DFT results

formula & space group & theory & result \\
\hline
Ag3Al4Ga2 & P-1 & r2SCAN & volume of the unit cell (Z = 1) 149.6 Å³ \\
Ba3Mn2O7 & Imm2 & r2SCAN & volume of the unit cell 330.0 Å³; number of atoms in the cell 24; volume per atom 13.75 Å³ \\
GeO2 & I41/amd & vdW-DF3-opt1 & volume of the unit cell (12 atoms) 127.0 Å³; volume per atom 10.58 Å³ \\
ε-FeSi & P213 & LDA & volume of the unit cell 84.11 Å³; number of formula units Z 4; volume per atom 10.51 Å³ \\
AgAuCdSiS4 & I-4 & HSE06 & volume of the unit cell (16 atoms) 355.2 Å³ \\
As2Mn2O2Sr2Zn & I4/mmm & r2SCAN & volume of the unit cell (Z = 2) 319.1 Å³ \\
Ag2Br4Zn & Fd-3m & r2SCAN & volume of the unit cell (Z = 8) 1488 Å³; volume per atom 26.58 Å³ \\
T′-Pr2CuO4 & I4/mmm & PBE & volume of the unit cell (14 atoms) 200.8 Å³ \\
AgBe4Cd3P16Sn8 & I-4 & r2SCAN & volume of the unit cell 1430 Å³; number of atoms in the cell 64 \\
CCr2LaSi2 & P4/mmm & PBEsol & volume of the unit cell (Z = 1) 84.72 Å³ \\
MgO2Pd & R-3m & PBEsol & volume of the unit cell (hexagonal axes) 124.0 Å³; number of formula units Z 3 \\
HgGaF5 & C2/c & r2SCAN & volume of the unit cell (28 atoms) 389.2 Å³; volume per atom 13.90 Å³ \\